DFT results

* Ba2CdWO6 (C2/m): hybrid DFT (HSE06) magnetic moment 0.00 μB per formula unit
* In2MoCsF6 (#225): rev-vdW-DF2 (remark: another spin order may be lower) magnetic moment 3.0 μB per formula unit